Calculated properties

Task: estimate the r2SCAN result for monoclinic Y2IrZn (space group P21/m).
Answer: states at the Fermi level per eV per atom of its element (Y 4d) 0.95, states at the Fermi level per eV per atom of its element (Ir 5d) 0.26 and states at the Fermi level per eV per atom of its element (Zn 3d) 0.009

Task: estimate the r2SCAN result for monoclinic PdCu4Ge (space group C2/m).
Answer: states at the Fermi level per eV per atom of its element (Pd 4d) 0.27, states at the Fermi level per eV per atom of its element (Cu 3d) 0.12, states at the Fermi level per eV per atom of its element (Ge 4s) 0.084 and states at the Fermi level per eV per atom of its element (Ge 4p) 0.51

Q: What does r2SCAN give for tetragonal Pt8Al (space group I4/mmm)?
A: The states at the Fermi level per eV per atom of its element (Pt 5d) is 0.98 and the states at the Fermi level per eV per atom of its element (Al 3p) is 0.11.

Q: What does r2SCAN give for tetragonal Sc3FeRh4 (space group P4/mmm)?
A: The states at the Fermi level per eV per atom of its element (Sc 3d) is 0.20, the states at the Fermi level per eV per atom of its element (Fe 3d) is 0.59 and the states at the Fermi level per eV per atom of its element (Rh 4d) is 0.22.

Q: What does r2SCAN give for tetragonal CrPd5S (space group P4/mmm)?
A: The states at the Fermi level per eV per atom of its element (Cr 3d) is 1.87, the states at the Fermi level per eV per atom of its element (Pd 4d) is 0.54 and the states at the Fermi level per eV per atom of its element (S 3p) is 0.60.

Q: What does r2SCAN give for cubic Sc6Mg2C (space group Fm-3m)?
A: The states at the Fermi level per eV per atom of its element (Sc 3d) is 1.19 and the states at the Fermi level per eV per atom of its element (C 2p) is 0.012.

Task: estimate the r2SCAN result for tetragonal CaPt2Si2 (space group I4/mmm).
Answer: states at the Fermi level per eV per atom of its element (Ca 3d) 0.34, states at the Fermi level per eV per atom of its element (Pt 5d) 0.44 and states at the Fermi level per eV per atom of its element (Si 3p) 0.39

Task: estimate the r2SCAN result for orthorhombic DyRhGe (space group Pnma).
Answer: states at the Fermi level per eV per atom of its element (Dy 5d) 0.42, states at the Fermi level per eV per atom of its element (Rh 4d) 0.38, states at the Fermi level per eV per atom of its element (Ge 4s) 0.025 and states at the Fermi level per eV per atom of its element (Ge 4p) 0.31

Q: What does r2SCAN give for tetragonal Sc4SiS3 (space group I4/mmm)?
A: The states at the Fermi level per eV per atom of its element (Sc 3d) is 0.61, the states at the Fermi level per eV per atom of its element (Si 3p) is 0.13 and the states at the Fermi level per eV per atom of its element (S 3p) is 0.053.

Q: What does r2SCAN give for trigonal HfNb3Al2C2 (space group P3m1)?
A: The states at the Fermi level per eV per atom of its element (Hf 5d) is 0.58, the states at the Fermi level per eV per atom of its element (Nb 4d) is 0.61, the states at the Fermi level per eV per atom of its element (Al 3p) is 0.13 and the states at the Fermi level per eV per atom of its element (C 2p) is 0.071.

Q: What does r2SCAN give for orthorhombic V2Ni3 (space group Cmcm)?
A: The states at the Fermi level per eV per atom of its element (V 3d) is 0.78 and the states at the Fermi level per eV per atom of its element (Ni 3d) is 0.51.

Q: What does r2SCAN give for orthorhombic LaYPt2Ge4 (space group Immm)?
A: The states at the Fermi level per eV per atom of its element (La 5d) is 0.45, the states at the Fermi level per eV per atom of its element (La 4f) is 0.097, the states at the Fermi level per eV per atom of its element (Y 4d) is 0.37, the states at the Fermi level per eV per atom of its element (Pt 5d) is 0.16, the states at the Fermi level per eV per atom of its element (Ge 4s) is 0.031 and the states at the Fermi level per eV per atom of its element (Ge 4p) is 0.23.

Q: What does r2SCAN give for orthorhombic Pd4Cu5 (space group Immm)?
A: The states at the Fermi level per eV per atom of its element (Pd 4d) is 0.43 and the states at the Fermi level per eV per atom of its element (Cu 3d) is 0.13.

Task: estimate the r2SCAN result for tetragonal VNiRh2 (space group P4/mmm).
Answer: states at the Fermi level per eV per atom of its element (V 3d) 0.64, states at the Fermi level per eV per atom of its element (Ni 3d) 0.43 and states at the Fermi level per eV per atom of its element (Rh 4d) 0.37

Q: What does r2SCAN give for hexagonal ScRh6P4 (space group P-6)?
A: The states at the Fermi level per eV per atom of its element (Sc 3d) is 0.51, the states at the Fermi level per eV per atom of its element (Rh 4d) is 0.47 and the states at the Fermi level per eV per atom of its element (P 3p) is 0.19.

Q: What does r2SCAN give for Ca2ZnIn (space group P4/mmm)?
A: The states at the Fermi level per eV per atom of its element (Ca 3d) is 0.33, the states at the Fermi level per eV per atom of its element (Zn 3d) is 0.005, the states at the Fermi level per eV per atom of its element (In 5s) is 0.024 and the states at the Fermi level per eV per atom of its element (In 5p) is 0.57.